Calculated properties

Calculations on quadruple perovskite LaCu3Ru4O12 with r2SCAN (remark: may be too low, without LO-TO splitting) yield a maximum phonon wavenumber of 587 cm⁻¹.
Calculations on V2CrCoIr2Al2 (space group P-4m2) with r2SCAN yield an average interband contribution to Im(ε) in the 800–2500 nm range of 24.
With r²SCAN+U+rVV10, we obtain for ScVO2Br2 (space group Pmm2) a hole DOS effective mass of 4.0 m0, a VB effective density of states at 300 K of 2e+20 cm^-3 and a VB1–VB2 splitting in the spin channel of the VBM of 0.45 eV.
Calculations on Sc2TiN2 (space group Immm) (at the lattice parameters of Sc2ZrN2) with HISS yield a computed VBM–CBM gap of 0.00 eV.
Calculations on Mg3Ni7As4 (space group C2/m) with r2SCAN yield an absorption cross section per particle volume (C_abs/V) for a small sphere immersed in water, 400 to 700 nm of 18 μm²/μm³ and an absorption cross section per particle volume (C_abs/V) for a small sphere immersed in water, 700 to 1350 nm of 6.9 μm²/μm³.
Calculations on Ga2TiO5 (space group Cmcm) with HSE06 yield a computed E_g^dir of 4.78 eV, a ρ_calc of 5.02 g/cc and an E_hull (compound itself excluded from the hull) of 40 meV/atom.
Calculations on Hf2Be17 (space group P6_3/mmc) with r2SCAN (remark: metallic, and in good metals electrons carry most of the heat) yield a Pugh ratio (K/G) of 0.84, a longitudinal sound velocity of 8.44 km s⁻¹, a transverse wave speed c_T of 5.72 km s⁻¹, an average acoustic velocity of 6.24 km s⁻¹, a θ_D of 886 K and a minimal lattice thermal conductivity (k_min) of 2.5 W m⁻¹ K⁻¹.
With PBEsol, we obtain for SrNiAu2 (space group R3m) a volume of 21.8 Å^3/atom.
With PBEsol, we obtain for Cs2KInBr4 (space group P2/m) a lowest ω_opt(Γ) (< 0 if imaginary) of 22.14 cm⁻¹, an average ε_∞ of 3.241 and a zero-frequency electronic refractive index (directional average) of 1.800.
Calculations on KNaFeO3 (space group C2/c) with r²SCAN+U yield a m*_DOS (electrons) of 5.9 m0, a conduction band effective density of states N_c at 300 K of 3.6e+20 cm^-3, a gap to the next-higher conduction band in the same spin channel of 1.47 eV, an effective mass (holes) of 7.1 m0, a hole DOS effective mass of 9.5 m0 and a VB effective density of states at 300 K of 7.3e+20 cm^-3.
Calculations on a Mg_Y center in Y4Si2O7S3 (space group I4_1/amd) (Wyckoff position 16h (0, 0.01, 0.34), at the chemical potential limit most favourable to the defect) with r²SCAN with HSE06 band edges (remark: further charges may be stable) yield a formation energy E_f of the defect with charge 0 for a Fermi level at the top of the valence band of 1.22 eV and a formation energy E_f of the defect with charge -1 for a Fermi level at the top of the valence band of 2.14 eV.
With r²SCAN+rVV10, we obtain for cubic YB12 (100)/tetragonal WO3 (001) a minimum atom–atom distance between film and substrate of 1.42 Å and an interfacial dipole of -2.34 eV.